Computed values

MgZrRhIr (F-43m) by r2SCAN meta-GGA -> elastic constant (C11) 275 GPa, elastic constant (C12) 130 GPa, elastic constant (C44) 89.6 GPa
Ra₂B₂O₅ (P-1, #2) by r2SCAN meta-GGA -> elastic constant (C45) 4.3 GPa, elastic constant (C46) 5.1 GPa, elastic constant (C56) 3.5 GPa
Ti₂Ta₃B₆ (Cmmm, #65) by r2SCAN meta-GGA -> elastic constant (C44) 243 GPa, elastic constant (C55) 278 GPa, elastic constant (C66) 228 GPa
BaCaRh₂In₄ (Amm2, #38) by r2SCAN meta-GGA -> elastic constant (C11) 94.5 GPa, elastic constant (C12) 75.7 GPa, elastic constant (C13) 34.0 GPa, elastic constant (C22) 90.0 GPa, elastic constant (C23) 37.7 GPa, elastic constant (C33) 64.4 GPa
Zr₄Ni₃Al₁₆ (P4/mmm, #123) by r2SCAN meta-GGA -> elastic constant (C11) 197 GPa, elastic constant (C12) 82.5 GPa, elastic constant (C13) 70.8 GPa, elastic constant (C33) 220 GPa, elastic constant (C44) 51.2 GPa, elastic constant (C66) 87.4 GPa
calcium amidoborane (CaB₂N₂H₁₀) (C2, #5) by r2SCAN+rVV10 -> elastic constant (C44) 4.1 GPa, elastic constant (C55) 4.2 GPa, elastic constant (C66) 18.6 GPa, elastic constant (C15) -0.2 GPa, elastic constant (C25) 0.0 GPa, elastic constant (C35) -1.9 GPa
CaAlSiO₄F (C2/c, #15) by r2SCAN meta-GGA -> elastic constant (C46) 20.2 GPa
Ba₂AuGaN (P2₁/m, #11) by r2SCAN+rVV10 -> elastic constant (C44) 17.3 GPa, elastic constant (C55) 19.2 GPa, elastic constant (C66) 15.2 GPa, elastic constant (C15) -1.0 GPa, elastic constant (C25) -4.3 GPa, elastic constant (C35) 5.2 GPa